DFT results

We ran LDA on MnSe in Amm2, orthorhombic and found that its maximum local spin moment is 4.395 μ_B.